compound  space group  functional  result
WTa2CN2  Amm2, orthorhombic  DFT-PBE  volume of the conventional unit cell 138.0 Å³; number of formula units Z 2
SnInBa2As  P2_1/m, monoclinic  GAM  volume of the conventional unit cell (10 atoms) 379.1 Å³
cubic zinc(II) sulfide  -  Stillinger-Weber (force field)  volume of the conventional unit cell 158.0 Å³; number of atoms in the cell 8
InNa5O4  Pmmn, orthorhombic  DFT-r2SCAN  volume of the conventional unit cell 302.6 Å³; number of atoms in the cell 20
scandium monoselenide  F-43m, cubic  rSCAN  volume of the conventional unit cell 217.4 Å³; number of formula units Z 4
IrGa2O6  P4_2/mnm, tetragonal  DFT-r2SCAN  volume of the conventional unit cell 184.0 Å³; number of formula units Z 2; volume per atom 10.22 Å³
InNdBa3O6  R-3c, rhombohedral  DFT-HSE06  volume of the conventional unit cell (hexagonal axes, 66 atoms) 1155 Å³
rock-salt CaSe  Fm-3m  DFT-PBEsol  volume of the conventional unit cell 202.9 Å³; number of formula units Z 4